Simulation summary

MgCdO2 (R-3m), +0.8% biaxial strain in the (0001) plane; DFT (r2SCAN); strain energy: 1.161 meV atom⁻¹; direction-averaged in-plane stress σ_ip (positive for tension): 2.264 GPa
MoO3(100) (Pnma) with a CsGeI3(11-20) (R3m) overlayer; r2SCAN+rVV10; work per unit area to separate the interface into two free surfaces: 0.11 J m-2; shortest distance across the interface: 3.05 Å; interface dipole barrier: -0.91 eV